First-principles data

amorphous Ge24As5S35.5Te35.5 was studied in hybrid DFT (HSE06) (remark: a learned potential made the glass), where its computed gap without tail states equals 1.840 eV.
Within hybrid DFT (HSE06), glassy silicon-antimony-tellurium (7 at.% Si, 10 at.% Sb and 83 at.% Te) (remark: a learned potential made the glass) is found to have a computed gap without tail states of 1.196 eV.